Simulation summary

r²SCAN+rVV10 gives Fr$_{2}$SbCl$_{5}$ in I4mm an in-plane electron effective mass m*$_{ab}$ of 1.2 m_e and an electron m* (∥ c) of 1.4 m_e.

r²SCAN+rVV10 gives NaTlZnCl$_{4}$ in P2$_{1}$/m an electron m* (∥ c) of 0.70 m_e, an electron effective mass along [010] of 1.1 m_e and a m$_{e}$* (⊥ bc) of 2.7 m_e.

r²SCAN+rVV10 predicts that Ag3ReBr7 in Cm has an electron mass 8° off the a-axis of 1.4 m_e, an electron effective mass along [010] of 3.4 m_e and an effective electron mass at 8° to the ab-plane normal of 5.9 m_e.

r2SCAN predicts that orthorhombic ThH₂S in No. 59 has an electron effective mass along [010] of 0.93 m_e, an electron m* (∥ c) of 0.95 m_e and an electron effective mass along a of 1.3 m_e.

r2SCAN gives La$_{3}$BiO$_{7}$ in Cmcm an electron effective mass along a of 0.53 m_e, an electron effective mass along [010] of 0.91 m_e and an electron m* (∥ c) of 1.1 m_e.

r2SCAN gives LaCu2ScO2Se2 in P4mm an in-plane electron effective mass m*$_{ab}$ of 1.6 m_e and an electron m* (∥ c) of 0.65 m_e.

r2SCAN predicts that RbB$_{3}$N$_{2}$H$_{12}$ in P2$_{1}$/c has an electron effective mass along [010] of 1.5 m_e, an electron mass 6° off the a-axis of 1.5 m_e and an effective electron mass at 6° to the ab-plane normal of 4.4 m_e.

r²SCAN+rVV10 gives Ba$_{2}$Mg$_{2}$P$_{3}$ in C2/m an electron effective mass along [010] of 0.28 m_e, an effective mass of conduction electrons along a direction inclined 7° to the reciprocal lattice vector a* of 1.1 m_e and an effective electron mass at 7° to the c direction of 3.0 m_e.

r2SCAN gives K$_{2}$BeS$_{2}$ in Ibam an electron effective mass along a of 0.33 m_e, an electron effective mass along [010] of 0.36 m_e and an electron m* (∥ c) of 0.44 m_e.

r²SCAN+rVV10 gives CH$_{5}$BN$_{2}$S in Pnma an electron effective mass along a of 0.59 m_e, an electron m* (∥ c) of 0.81 m_e and an electron effective mass along [010] of 1.2 m_e.

r2SCAN predicts that LiCe$_{2}$N$_{3}$ in Immm has an electron effective mass along [010] of 7.2 m_e, an electron effective mass along a of 28 m_e and an electron m* (∥ c) of 34 m_e.

r²SCAN+rVV10 gives Ag2CuVTe4 in P-42m an in-plane electron effective mass m*$_{ab}$ of 3.8 m_e and an electron m* (∥ c) of 2.0 m_e.

r²SCAN+rVV10 gives Rb2Pm2US6 in C2/m an electron effective mass along a of 12 m_e and an electron effective mass along [010] of 23 m_e.

r2SCAN gives CaVTeO$_{6}$ in P$\bar{3}$1c an in-plane electron effective mass m*$_{ab}$ of 3.4 m_e.

r²SCAN+rVV10 gives Rb$_{2}$Tl$_{2}$HgBr$_{6}$ in C2/m a [101]-direction electron mass of 0.82 m_e, an electron effective mass along [010] of 1.2 m_e and an electron m* at 6° relative to [10$\bar{1}$] of 26 m_e.

r²SCAN+U gives Mn$_{4}$SiO$_{7}$ in P6$_{3}$ an electron m* (∥ c) of 6.3 m_e.